* melt-quenched amorphous 58.6ZnO·25.1HfO2·11.5ZrO2·4.7In2O3: r²SCAN+rVV10 (remark: a learned potential made the glass) ε∞ 4.16, static dielectric constant ε0 16.9